Computed values

- C17H18O4S (P21): r²SCAN+rVV10 cell volume 732.8 Å³, number of atoms in the cell 80
- Y2Sc2InN5 (R3m): PBEsol cell volume (hexagonal axes) 380.8 Å³, number of atoms in the cell 30
- Ta3N2S (P63/mmc): MACE-MPA-0 (machine-learned potential) cell volume 146.0 Å³, number of formula units Z 2
- calcium oxide: PBEsol cell volume (Z = 4) 108.4 Å³
- Zr8Co2NiPd (P422): PET-OMat-S (machine-learned potential) cell volume (12 atoms) 227.0 Å³, volume per atom 18.92 Å³
- AlSnSbTe (R3m): r²SCAN+rVV10 cell volume (hexagonal axes) 404.0 Å³, number of formula units Z 3
- MgRh3H4 (P4/mmm): r²SCAN cell volume 70.32 Å³, number of formula units Z 1
- cadmium indium telluride (Fmm2): PBE cell volume 1038 Å³, number of formula units Z 4, volume per atom 37.05 Å³
- Sb3AlGa2P2As4 (Cm): rev-vdW-DF2 cell volume (Z = 2) 583.8 Å³
- Sc2WN4 (Fd-3m): r²SCAN cell volume 681.5 Å³, number of formula units Z 8
- L10 NiFe: EAM (force field) cell volume (Z = 1) 22.67 Å³
- kiddcreekite Cu6SnWS8: r²SCAN cell volume (64 atoms) 1262 Å³, volume per atom 19.72 Å³
- monoclinic zirconium molybdate (C2/c): r²SCAN cell volume (44 atoms) 575.1 Å³, volume per atom 13.07 Å³
- Ba3Cr2TeO9 (P63mc): PBE+U cell volume 420.0 Å³, number of formula units Z 2
- TaSi3C4 (P3m1): PET-OMat-S (machine-learned potential) cell volume (Z = 1) 91.49 Å³
- NaScPo2 (R-3m): r²SCAN+rVV10 cell volume (hexagonal axes) 368.6 Å³, number of atoms in the cell 12, volume per atom 30.72 Å³
- BaGe7As12 (R-3): r²SCAN cell volume (hexagonal axes, Z = 3) 1473 Å³
- Ba3Si2GeO9 (R-3m): rigid-ion Morse (force field) cell volume (hexagonal axes) 564.6 Å³, number of atoms in the cell 45, volume per atom 12.55 Å³
- ordered In0.25Ga0.25Al0.5Sb (P-4m2): r²SCAN cell volume (8 atoms) 245.2 Å³, volume per atom 30.65 Å³
- sidorenkite (Na3MnCPO7): PET-OMat-S (machine-learned potential) cell volume (26 atoms) 324.6 Å³
- LiMg2AsI2 (P-3m1): r²SCAN+rVV10 cell volume 167.5 Å³, number of atoms in the cell 6
- Zn3SeS2 (R3m): r²SCAN cell volume (hexagonal axes) 371.0 Å³, number of atoms in the cell 18
- Mg4Zn3Ga (P4/mmm): r²SCAN+SOC cell volume (8 atoms) 141.7 Å³
- half-Heusler LuNiSb (F-43m): PET-OMAD-S (machine-learned potential) cell volume (12 atoms) 238.6 Å³